First-principles data

We ran PET-OMat-S (machine-learned potential) on In3Al3N5As (Cm) and found that its unit cell volume is 356.9 Å³, its number of atoms in the cell is 24 and its volume per atom is 14.87 Å³.